DFT results

* intermetallic SrAg$_{2}$Sn$_{2}$ (space group I4/mmm): r²SCAN DOS(E$_{F}$) 0.32 per eV per atom
* Pt$_{2}$AgS$_{3}$ (platinum silver sulfide) (space group P$\bar{3}$m1): B1WC computed band gap 1.00 eV